{"formula": "Nb6GeSb(321) surface", "sg": "Pm-3", "xc": "r²SCAN", "surface energy [J/m²]": 2.14}
{"formula": "bixbyite In2O3", "case": "-2% biaxial strain in the (001) plane", "xc": "r²SCAN", "mean electron effective mass [electron masses]": 0.20, "measured": "unstrained In2O3 (Ia-3): electron mass 0.3 m_e (crystalline)"}